La6 N4 Te1 (Cmcm); DFT (r2SCAN); electron occupation of the 5s subshell per tellurium atom 1.6; centre of gravity of the occupied Te 5s states with respect to the Fermi energy -12.21 eV; electron occupation of the 5p subshell per tellurium atom 4.3; centre of gravity of the occupied Te 5p states with respect to the Fermi energy -4.07 eV